Computed values

We ran r2SCAN on TaMnSi in P$\bar{6}$2m, hexagonal and found that its elastic stiffness constant C$_{11}$ is 302 GPa, its elastic stiffness constant C$_{12}$ is 68.5 GPa, its elastic stiffness constant C$_{13}$ is 136 GPa, its elastic stiffness constant C$_{33}$ is 240 GPa and its elastic stiffness constant C$_{44}$ is 165 GPa. When Ca$_2$Au$_3$Ga$_4$Bi in P$\bar{4}$m2, tetragonal is calculated with r2SCAN, the distance between the nearest gold and gallium atoms is 2.47 Å, the distance between the nearest gallium and bismuth atoms is 2.81 Å and the distance between the nearest calcium and gold atoms is 3.34 Å. We ran r2SCAN on NbNi$_4$Al in C2/m, monoclinic and found that its average Bader charge of Nb is 1.15 e, its average Bader charge of Ni is -0.74 e and its average Bader charge of Al is 1.83 e. We ran r2SCAN on Y$_5$AgAl$_4$ in P4/mmm, tetragonal and found that its real permittivity ε′ at 633 nm is -1.5 and its ε″(633 nm) is 28. When LiCoP$_2$O$_7$ in C2, monoclinic is calculated with r2SCAN+U, the average volume per atom is 10 Å³/atom. We ran r2SCAN on Y$_2$Sc$_3$Ir$_2$ in C2/m, monoclinic and found that its g(E$_F$) is 0.89 per eV per atom. When P$\bar{3}$m1 Ta$_2$C(0001) grown on P$\bar{3}$m1 La$_2$O$_3$(0001) is calculated with r2SCAN+rVV10, the minimum interfacial distance is 2.20 Å and the interface dipole potential step ΔV is 3.28 eV. When Ca$_2$Rh$_3$P in R$\bar{3}$m, rhombohedral is calculated with PBEsol, the lowest optical phonon frequency at Γ (imaginary shown as negative) is 93.24 cm⁻¹, the phonon contribution to the basal-plane electrical resistivity at room temperature is 39.22 μΩ-cm, the ρ$_c$ (phonon-limited, 300 K) is 28.73 μΩ-cm, the electron-phonon mass enhancement parameter λ is 0.518 and the electronic MFP λ$_e$ (T = 300 K) is 5.234 nm. When a self-trapped hole in ZnAlON in Pmc21 is calculated with r2SCAN, the polaron self-trapping energy is 0.11 eV, the height of the level above the top of the valence band is 0.70 eV, the lattice distortion energy is 0.59 eV and the barrier height for site-to-site hopping is 0.03 eV. When Mg$_3$PN in P2$_1$/m, monoclinic is calculated with HSE06, the calculated smallest direct band-gap energy E$_g$,dir is 2.34 eV and the calculated band gap with SOC is 2.33 eV. When WMoGeSi$_3$ in Cm, monoclinic is calculated with PBEsol, the electronic DOS in a window of about ±0.2 eV centered on the Fermi energy is 0.101 states/eV per atom, the polycrystalline shear modulus in the Voigt-Reuss-Hill approximation is 184.1 GPa, the polycrystalline Young's modulus (Hill) is 429.8 GPa, the Drude ħω_p (rms average over x, y and z) is 2.577 eV, the direction-averaged resistivity scaling figure of merit (ρ$_{0λ}$) is 48.73 10⁻¹⁶ Ω m² and the Poisson's ratio from the Hill-averaged bulk and shear moduli is 0.167. When Pt$_6$SnBi in P4/mmm, tetragonal is calculated with r2SCAN, the g(E$_F$) is 0.43 per eV per atom. We ran r2SCAN on TaCuCo$_4$ in F$\bar{4}$3m, cubic and found that its average volume per atom is 12 Å³/atom. When Ba$_2$ZnCd$_3$O$_6$ in C2, monoclinic is calculated with r2SCAN, the maximum zone-centre phonon frequency ω$_{max}$ of the modelled cell is 558.4 cm⁻¹. We ran r2SCAN on the Mössbauer hyperfine parameters of 193Ir in Y$_3$MgIr$_2$ in P4/mmm, tetragonal and found that its Ir IS vs. Ir metal is 1.59 mm/s. When AgIn3Sn2S8 in R3m is calculated with HSE06, the calculated smallest direct band-gap energy E$_g$,dir is 1.30 eV, the calculated band gap with SOC is 0.18 eV and the calculated spin-orbit-corrected direct band-gap energy is 1.25 eV.